CoSnO4 (space group Cmcm) by r²SCAN+U+rVV10 => density 5.28 g cm⁻³, energy relative to competing phases 311 meV per atom
Ti4CoBi2 (space group I4/mcm) by r2SCAN meta-GGA => calculated bandgap energy 0.0 eV
Pt5NiZn4 (space group P4/mmm) by DFT-LDA => magnetic moment 0.1 μB per atom
Cu2ZnSiTe2S2 (space group C2), S_Te, growth conditions most conducive to defect formation by r²SCAN with HSE06 band edges => formation energy at the VBM for charge state 0 0.16 eV, formation energy at the VBM for charge state -1 2.26 eV
PdAgZn6 (space group P-6m2) by r2SCAN meta-GGA => colour parameter L* 77, a* (CIELAB colour) 22, CIELAB yellow-blue coordinate b* -4, CIELAB chroma 22
Ni2As (space group P4/nmm) by r2SCAN meta-GGA => volume per atom 12 Å^3/atom
PtTe (space group R-3m) by r2SCAN meta-GGA => TCR at 300 K 0.35 % per K, volume resistivity at 77 K 2.7 micro-ohm cm, 8 nm wire resistivity at 300 K along the best of three axes 23 micro-ohm cm, electronic mean free path λ at T = 300 K weighted by contribution to the current 9.7 nm, τ_Drude (300 K) 11 fs, electron thermal conductivity ke at 300 K (WF law) 55 W/m-K
PdCr2Se4 (space group Fd-3m) by r2SCAN meta-GGA => EFG asymmetry (Se) 0.00
Zr2O3(CO3) (space group C2/m) by r²SCAN+rVV10 => volume per atom 13 Å^3/atom
Ge2SbTe3 (space group P21/m) by rVV10 => formation enthalpy 0.0 eV per atom
a-Bi-Ge-Te-O (cation ratio Bi:Ge:Te = 44:5:51) by r²SCAN+rVV10 (remark: a learned potential made the glass) => mean Born charge of Bi 4.32 e, mean Born charge of Ge 3.73 e, mean Born charge of O -2.32 e, mean Born charge of Te 3.97 e
Sr2ZnS3 (space group Pnma), V_S, on the 4c site with fractional coordinates (0.37, 0.25, 0.57) by r²SCAN with HSE06 band edges (remark: further charges may be stable) => no. of unpaired e⁻ (charge +2) 0.00, no. of unpaired e⁻ (charge +1) 1, no. of unpaired e⁻ (charge 0) 0.00
manganese telluride (space group Cmc21), biaxial ε∥ = +2.4%, (100) plane by DFT-LDA => magnetic moment 0.0 μB per atom
Hf4S5Se2Te (space group Cm), Br_S (site 2 of 5), 1 of 20 replaced by r²SCAN+D3(BJ) => average DOS within approximately ±0.4 eV of the Fermi level 0.227 states/eV per atom
HgCd7Te8 (space group F-43m) by r²SCAN+rVV10 => one-dimensional r.m.s. amplitude of vibration of mercury atoms at 298 K 0.193 Å, one-dimensional r.m.s. amplitude of vibration of cadmium atoms at 298 K 0.163 Å, one-dimensional r.m.s. amplitude of vibration of tellurium atoms at 298 K 0.142 Å
La3Pd2CuIn3 (space group P-62m) by r2SCAN meta-GGA => interband part of Im ε(ω) at a photon energy of 3 eV 11, interband part of Im ε(ω) at a photon energy of 5 eV 7.4